Na₅LiB₆O₁₂ (C2) (temperature: 1200, phases: crystal) was studied in r2SCAN meta-GGA, where its crystal volume V at T = 1200 K from ab initio MD equals 8.84 A^3/atom.